Crystal  Symmetry  Method  Remark  Result
FrBi(CO3)2  C2/c  r2SCAN meta-GGA  -  unit cell volume (Z = 4) 648.8 Å³
GaGe11  Cm  PET-MAD-S 1.6 (machine-learned potential)  doubtful: it relaxed to a cell whose proportions differ from the given one's by over 8%  unit cell volume (Z = 2) 451.7 Å³
CuGaLa2  P4/mmm  DFT (PBE)  -  unit cell volume (4 atoms) 103.0 Å³; volume per atom 25.75 Å³
Ca2NSnZn  P4/mmm  DFT (PBEsol)  -  unit cell volume 99.47 Å³; number of atoms in the cell 5; volume per atom 19.89 Å³
NiCo2Sn2  P3m1  DFT (PBEsol)  -  unit cell volume (Z = 1) 74.70 Å³
ordered Sc0.5Al0.5N  P-4m2  revTPSS  -  unit cell volume 50.16 Å³; number of atoms in the cell 4; volume per atom 12.54 Å³
O8Ta3  Pmma  r2SCAN meta-GGA  -  unit cell volume 591.4 Å³; number of formula units Z 4
BaBiNaO6Zr  P4/nmm  r2SCAN meta-GGA  -  unit cell volume 289.9 Å³; number of atoms in the cell 20; volume per atom 14.50 Å³
SSe  P1  PET-MAD-S 1.6+D3(BJ) (machine-learned potential)  doubtful: it relaxed to a cell whose proportions differ from the given one's by over 8%  unit cell volume (Z = 3) 159.7 Å³; volume per atom 26.62 Å³
cubic SrTiO3  Pm-3m  MACE-MPA-0+D3(BJ) (machine-learned potential)  -  unit cell volume 60.12 Å³; number of atoms in the cell 5
ordered CuI0.5Cl0.5  P-4m2  DFT (PBEsol)  -  unit cell volume 89.14 Å³; number of atoms in the cell 4; volume per atom 22.28 Å³
CsCl-type HfPd  -  r2SCAN meta-GGA  -  unit cell volume 36.24 Å³; number of atoms in the cell 2
Ge2Si2Ta3Te4Zr  Fmm2  HSE06+D3(BJ)  -  unit cell volume (Z = 4) 964.5 Å³
TaNbCN  P3m1  DFT (PBE)  -  unit cell volume (4 atoms) 44.92 Å³
HfMgSb  P4/nmm  r2SCAN meta-GGA  -  unit cell volume 136.2 Å³; number of formula units Z 2; volume per atom 22.70 Å³
FeTa2O6  P42/mnm  r2SCAN+U  -  unit cell volume 209.3 Å³; number of atoms in the cell 18
olivine-type Al2BeO4  -  PET-MAD (a learned potential that was trained on r2SCAN), at its own relaxed structure and not DFT's  -  unit cell volume (Z = 4) 227.6 Å³
O6RbSbW  P4_122  r2SCAN meta-GGA  -  unit cell volume (36 atoms) 541.4 Å³
CuInSe2  R-3m  PET-OMat-S (machine-learned potential)  -  unit cell volume (hexagonal axes, Z = 3) 247.9 Å³
RbSnInF6  P1  r2SCAN meta-GGA  doubtful  unit cell volume 156.2 Å³; number of atoms in the cell 9
YInN2  I41/amd  DFT-LDA  -  unit cell volume (16 atoms) 209.5 Å³; volume per atom 13.09 Å³
CdMg2Te4Zn  P3m1  r2SCAN meta-GGA  -  unit cell volume 262.9 Å³; number of atoms in the cell 8
K2Cu  P6/mmm  MACE-MPA-0 (machine-learned potential)  -  unit cell volume 116.1 Å³; number of formula units Z 1; volume per atom 38.70 Å³
β-INZr  -  PBE+D3(BJ)  -  unit cell volume (hexagonal axes, Z = 6) 371.4 Å³